DFT results

crystal, symmetry, functional, remark, result
Ga₂₇BiAs₂₆, F4̄3m, DFT-PBEsol, -, total moment μ_tot 0.00 μB per formula unit
KRh₆B₄, P6/mmm, DFT-r2SCAN, -, magnetic moment 0.00 μB per formula unit
Ti₄O, R3̄, DFT-r2SCAN, -, magnetic moment per formula unit 0.00 μB
RhCu₇, Fm3̄m, DFT-r2SCAN, -, net magnetic moment 0.00 μB/formula unit
La₃ZnGaS₇, P6₃, r2SCAN+rVV10, -, total spin moment 0.00 μB/formula unit
SrGeOS₂, P2₁2₁2₁, DFT-r2SCAN, -, magnetic moment 0.00 μB per formula unit
LaU3As4, Pm-3m, DFT-r2SCAN, another spin order may be lower, magnetic moment per formula unit 8.37 μB
Ga₂Ge₃N₄, P1, DFT-r2SCAN, -, net moment 0.00 μB/formula unit
Ga₂AlN₃, Imm2, DFT-r2SCAN, -, magnetic moment 0.00 μB per formula unit
BeVO₂(AsO₄), Cc, DFT-r2SCAN, -, magnetic moment 0.00 μB per formula unit
FeVF₆, Fm3̄m, LDA+U, "not the ground state; doubtful: the cells may be in different spin or electronic states, so their differences needn't come from the stated change", magnetic moment per formula unit 6.82 μB
Li₂Tl₂GeTe₄, Fmm2, r2SCAN+rVV10, -, net moment per formula unit 0.00 μB
Ba5Pd4As4, Immm, DFT-PBEsol, -, net magnetic moment 0.00 μB per formula unit
hexagonal MnSb, -, DFT-r2SCAN, -, total spin moment 3.7 μB/formula unit
Zr₂FePd, P4/mmm, DFT-r2SCAN, other calculations of this phase find no net moment, magnetic moment per formula unit 0.93 μB
NaScVF₆, P4₂nm, r2SCAN+U, -, magnetic moment 3.00 μB/formula unit
ilmenite (FeTiO₃), -, optB88-vdW, -, total spin moment per formula unit 4.0 μB
Li2CoO3, C2/c, r2SCAN+U, -, total spin moment 0.00 μB per formula unit
B4 MgSe, -, DFT-HSE06, -, total magnetic moment per formula unit 0.00 μB
La₃FeNiAu₂, Cm, AM05, not the ground state, total magnetic moment 1.68 μB/formula unit
Al₁₅Si₈SbSe₈, C2, r2SCANh, -, total spin moment per formula unit 0.00 μB
Heusler Ru2HfSn, Fm-3m, r2SCAN+rVV10, -, total spin moment 0.00 μB/formula unit
MnRe2O8, P-3m1, LDA+U, not the ground state, magnetic moment 5.00 μB/formula unit
K₂Ge₂O₅, Cc, r2SCAN+rVV10, -, total moment μ_tot 0.00 μB per formula unit